Calculated properties

With r2SCAN, we obtain for Ba2Ni2Hg intermetallic (Cmmm) (remark: the magnetic order is undecided) a total magnetic moment of 0.00 μB per formula unit.
With r²SCAN+U, we obtain for SrLa2Cu3O7 (Pbam) a net moment of 0.00 μB/formula unit.
With HLE17, we obtain for Fe6Sc2N (P4/mmm) (remark: another spin order may be lower) a total spin moment of 11.81 μB/formula unit.
With r²SCAN+rVV10, we obtain for NaSiTe2 (P21) a net moment of 0.00 μB/formula unit.
With r²SCANh, we obtain for Ba7ZnNb16O48 (Pm) a net moment of 0.00 μB/formula unit.
Calculations on Mg3HfTi2Pt6 (Cmmm) with AM05 (remark: another spin order may be lower) yield a net magnetic moment per formula unit of 0.98 μB.
With r2SCAN, we obtain for the copper scandium oxide CuSc3O6 (P2/c) a net moment per formula unit of 0.00 μB.
Calculations on KIn2Sn2 (I4/mmm) with r2SCAN yield a total magnetic moment of 0.00 μB per formula unit.